| formula | symmetry | theory | result |
|---|---|---|---|
| Be2CaN2 | I4/mcm | LAK | mean electron mass 0.54 electron masses |
| SrCs2P2O7 | C2/c | r2SCAN meta-GGA | electronic permittivity 2.63; lowest optical vibration at Γ 23 cm⁻¹; highest vibration at Γ, with the longitudinal shift 1185 cm⁻¹ |